Computed values

Formula; Symmetry; System; Functional; Remark; Formation enthalpy [eV atom⁻¹]
NaAlB14; Imma; -; r2SCAN; -; -0.17
MgPb3Se2Te2; Cmmm; -; r2SCAN; -; -0.69
NdUH2Br4; P-6m2; -; r2SCAN+rVV10; -; -1.57
Ta2Ni2GeSi; Pmc21; -; r2SCAN+rVV10; -; -0.60
YCo2RhSi2; Imma; -; r2SCAN; -; -0.80
Sb3S2; I4/mmm; -; LDA; -; 0.03
SrPd2Sn2; I4/mmm; -; r2SCAN; -; -0.72
cubic BAs; F-43m; -; optB86b-vdW; -; -0.05
KLiGaI3; P21/m; -; r2SCAN+rVV10; -; -1.08
MgMn2(PO4)2; P-1; -; r2SCAN+U; -; -2.57
VCr2Ni9; P4/mmm; -; r2SCAN; -; -0.06
Ba2NiP; R3m; -; mBEEF; doubtful: it includes the strain energy of another functional's geometry; -0.66
K2Mg2PAs; P4mm; -; SCAN; doubtful: it includes the strain energy of another functional's geometry; -0.81
Hg0.633Pd0.367Se; F-43m; random alloy; r2SCAN+rVV10; The cell didn't keep the structure that is given, since its atoms moved up to 1.7 Å from their sites and it was strained by 10%, so its values are those of a distorted form; -0.14
PtMoSe3Te; Pm; -; rev-vdW-DF2; -; -0.14
Cs3Bi2I6Br3; P-3m1; -; r2SCAN+rVV10; -; -1.21